aluminum(110) on calcium molybdate (112) by r2SCAN+rVV10 (remark: this method failed a lab check: work of separation) -> W_sep 0.862 J m-2
Fm-3m VH2(111) on P63mc ZnS(0001)A by r2SCAN+rVV10 (remark: this method failed a lab check: work of separation) -> W_sep 0.93 J m-2
R-3m TlErS2(0001) on F-43m GaAs(111)A, fit 2 by r2SCAN+rVV10 -> W_sep 0.307 J m-2, minimum distance across the interface d_min 2.84 angstrom, potential step due to the interface dipole -0.219 eV
platinum manganese (101) on ilmenite-type calcium stannate (0001) by r2SCAN+rVV10 (remark: this method failed a lab check: work of separation) -> W_sep 0.90 J m-2
niobium(110)/S-ended Ti₂SC(0001) by r2SCAN+rVV10 -> W_sep 3.40 J m-2, min(W_sep, 2γ_metal) 3.40 J m-2, wetting angle 68.2 degrees, interface spacing 1.99 angstrom
CsAgO(110) on silver aluminum telluride (101) by r2SCAN+rVV10 -> W_sep 0.92 J m-2, minimum distance across the interface d_min 1.74 angstrom, potential step due to the interface dipole -3.69 eV
holmium(101̄0) on indium vanadate (011) by r2SCAN+rVV10 (remark: this method failed a lab check: work of separation) -> W_sep 4.66 J m-2
iridium(111) on calcium iodide (0001) by r2SCAN+rVV10 (remark: this method failed a lab check: work of separation) -> W_sep 0.378 J m-2
tungsten(110)/sodium tantalate (001) by r2SCAN+rVV10 (remark: this method failed a lab check: a work of adhesion's change between two substrates) -> W_sep 1.93 J m-2, min(W_sep, 2γ_metal) 1.93 J m-2, wetting angle 120 degrees
niobium triselenide (001) on indium(001) by r2SCAN+rVV10 -> W_sep 0.659 J m-2, minimum distance across the interface d_min 2.70 angstrom
chromium aluminum carbide (0001) on tellurium dioxide (100) by r2SCAN+rVV10 (remark: this method failed a lab check: work of separation) -> W_sep 3.21 J m-2
vanadium dihydride (110) on LuPd(110) by r2SCAN+rVV10 -> W_sep 2.37 J m-2, minimum distance across the interface d_min 2.18 angstrom, contact potential difference Φ(VH₂) − Φ(LuPd) 0.31 eV
Fm-3m Al(111) on R-3c Al2O3(0001) by r2SCAN+rVV10 (remark: this method failed a lab check: work of separation) -> W_sep 1.05 J m-2
vanadium pentoxide (001) on calcium scandate (100) by r2SCAN+rVV10 -> W_sep 0.465 J m-2, minimum distance across the interface d_min 2.31 angstrom, potential step due to the interface dipole 2.38 eV
Pmc21 AlGaN2(100) [wurtzite (11-20)] on I41/a CaMoO4(001) by r2SCAN+rVV10 -> W_sep 2.27 J m-2, minimum distance across the interface d_min 1.83 angstrom, potential step due to the interface dipole 0.132 eV
zirconium disulfide (0001) on arsenic trisulfide (010) by r2SCAN+rVV10 -> W_sep 0.232 J m-2, minimum distance across the interface d_min 3.24 angstrom, potential step due to the interface dipole 0.0676 eV
indium(101) on iron(II,III) oxide (111) by r2SCAN+rVV10 -> W_sep 1.30 J m-2, minimum distance across the interface d_min 2.23 angstrom, contact potential difference Φ(In) − Φ(Fe₃O₄) -1.25 eV
aluminum arsenide (110) on PZT 50/50 (110) [perovskite (100)], lattice match 2 by r2SCAN+rVV10 -> W_sep 1.25 J m-2, minimum distance across the interface d_min 1.76 angstrom, potential step due to the interface dipole 2.03 eV
bcc tungsten(110) on tin dioxide (110) by r2SCAN+rVV10 (remark: this method failed a lab check: work of separation) -> W_sep 2.43 J m-2
double-layer YCI by r2SCAN+rVV10 -> work of separation W_sep 0.243 J m-2, tangential stiffness 9.3 GPa/nm, vertical gap between the layers' outermost atomic centres 3.506 angstrom
tin(100) on scandium monosilicide (010) by r2SCAN+rVV10 -> W_sep 1.73 J m-2, minimum distance across the interface d_min 2.98 angstrom, contact potential difference Φ(Sn) − Φ(ScSi) 1.42 eV
cobalt disilicide (110) on ruthenium ditelluride (110) by r2SCAN+rVV10 (remark: this method failed a lab check: work of separation) -> W_sep 1.96 J m-2
I4/mmm K2HgO2(001) on I-42d CuGaSe2(110) by r2SCAN+rVV10 -> W_sep 0.202 J m-2, minimum distance across the interface d_min 3.06 angstrom, potential step due to the interface dipole -1.05 eV
neodymium oxysulfide (0001) on hexagonal cadmium sulfide (101̄0) by r2SCAN+rVV10 -> W_sep 0.99 J m-2, minimum distance across the interface d_min 2.24 angstrom, potential step due to the interface dipole -1.37 eV